First-principles data

crystal; symmetry; case; theory; result
Ni2PdF6; P-31m; at T = 300 K; r2SCAN+U; "cubic anharmonicity of the forces at classical thermal amplitudes as a percentage of the harmonic term 21; percentage of the inverse lifetime of heat-carrying phonons due to four-phonon collisions 7; tunnelling contribution as a percentage of thermal conductivity 2"
Sc3MgZn8; P3m1; -; r2SCAN; "bare Drude plasma energy 3.06 eV; lowest unscreened intraband plasma energy over electric-field directions 2.44 eV; lowest volume plasmon energy Ep 13.03 eV; plasmonic figure of merit −ε′/ε″ at 633 nm 0.49; opaque-surface solar absorptance α_sol 36 %; luminous transmittance of a 10 nm thick film 26 %"